Crystal; Space group; Method; Result; observed
Bi2MgVO6; P21/c; DFT-HSE06; "calculated least direct gap 2.75 eV; calculated band gap with spin-orbit coupling 2.52 eV"; -
In2GaF5; C2/c; GW (G₀W₀@r2SCAN); "calculated least direct gap 4.41 eV; quasiparticle weight at valence top 0.79; quasiparticle weight at conduction bottom 0.81; calculated band gap with spin-orbit coupling 4.14 eV; calculated least direct gap with spin-orbit coupling 4.40 eV"; -
Sb₂SiSe₄; R3̄m; DFT-HSE06; "calculated least direct gap 0.18 eV; calculated band gap with spin-orbit coupling 0.09 eV"; -
Tl₂CdSiS₄; I4̄2m; DFT-HSE06; "calculated least direct gap 1.72 eV; calculated band gap with spin-orbit coupling 1.45 eV"; -
LiBaPuS₃; Cmcm; DFT-HSE06; calculated least direct gap 2.00 eV; -
Fr₂TlCrF₆; Fm3̄m; DFT-HSE06; "calculated least direct gap 5.54 eV; calculated band gap with spin-orbit coupling 5.31 eV"; -
TlScI₄; C2/m; DFT-HSE06; "calculated least direct gap 2.10 eV; calculated band gap with spin-orbit coupling 1.77 eV; calculated least direct gap with spin-orbit coupling 1.93 eV"; -
Ca₄P₂Se; Fd3̄m; DFT-HSE06; "calculated least direct gap 2.00 eV; calculated band gap with spin-orbit coupling 2.00 eV"; -
MgCrP₂O₇; C2; DFT-HSE06; calculated least direct gap 4.20 eV; -
AgScTe₂; R3̄m; DFT-HSE06; calculated least direct gap 1.72 eV; -
K₃Zn₂FeF₉; C2/m; DFT-HSE06; calculated least direct gap 3.42 eV; -
C32H22Cl2N2O4Pd; P-1; DFT-HSE06; "calculated least direct gap 2.96 eV; calculated band gap with spin-orbit coupling 2.85 eV"; -
CoHf₆Br₁₅; Im3̄m; DFT-HSE06; "calculated least direct gap 1.94 eV; calculated band gap with spin-orbit coupling 1.85 eV; calculated least direct gap with spin-orbit coupling 1.85 eV"; -
Na₂Ni₂PaS₄; C2/m; DFT-r2SCAN; "calculated least direct gap 0.32 eV; calculated band gap with spin-orbit coupling 0.17 eV"; -
magnesium orthovanadate; R3̄m; DFT-HSE06; calculated least direct gap 5.00 eV; Mg3V2O8 (Cmce): optical gap = 3.85 eV (fundamental absorption boundary, optical absorption)
Ba₂CmO₄; Pbam; DFT-HSE06; calculated least direct gap 1.88 eV; -